{"compound": "Ti3Pd2", "space_group": "P4/mmm", "method": "DFT-r2SCAN", "E_f [eV atom⁻¹]": -0.44}
{"compound": "tetragonal NbMnAu2", "space_group": "P4/mmm, #123", "method": "DFT-r2SCAN", "reflectivity (450 nm) [%]": 52, "reflectivity (550 nm) [%]": 58, "reflectivity (633 nm) [%]": 61, "reflectivity (650 nm) [%]": 62}
{"compound": "Cu3TaSe4(110)/BiFeO3(11-20) interface", "method": "r²SCAN+rVV10", "shortest nearest-neighbour distance across the interface [Å]": 1.91, "interface dipole potential [eV]": -0.56}
{"compound": "monoclinic CaMg(AsO4)F", "space_group": "C2/c, #15", "method": "DFT-r2SCAN", "F_vib(50 K) [meV atom⁻¹]": 71, "F_vib(100 K) [meV atom⁻¹]": 69, "F_vib(200 K) [meV atom⁻¹]": 61, "F_vib(298 K) [meV atom⁻¹]": 45, "F_vib(600 K) [meV atom⁻¹]": -39, "F_vib(1000 K) [meV atom⁻¹]": -205}